DFT-r2SCAN predicts that Cr₂Zn₂Al₇ in C2/m has a ρλ along the worst axis of 32.9 ×10⁻¹⁶ Ω m².

r2SCAN+rVV10 predicts that In6SnBi2 in Amm2 has a ρλ along the worst axis of 19.9 ×10⁻¹⁶ Ω m².

DFT-r2SCAN predicts that FeIrZn in Cmcm has a ρλ along the worst axis of 28.8 ×10⁻¹⁶ Ω m².

DFT-r2SCAN gives MnRh₂Zn in P4/mmm a ρλ along the worst axis of 15.7 ×10⁻¹⁶ Ω m².